DFT results

Within r2SCAN, In2GaSn3 (C2/m) is found to have an energy above the convex hull of 110 meV per atom, a cohesive energy of the solid of 2.79 eV per atom, a total density of states (TDOS) at EF of 0.45 per eV per atom, a γ_bare of 6.42 mJ/(mol K²), a mass per unit volume of 6.82 g/cm3 and a formation energy E_f calculated with spin–orbit coupling (SOC) of 0.110 eV per atom.
VPd₆Ag₃ (#11) was studied in r2SCAN, where its energy above the convex hull equals 24 meV per atom, its cohesive energy of the solid equals 3.93 eV per atom, its total density of states (TDOS) at EF equals 0.67 per eV per atom, its γ_bare equals 15.9 mJ/(mol K²) and its mass per unit volume equals 10.87 g/cm3.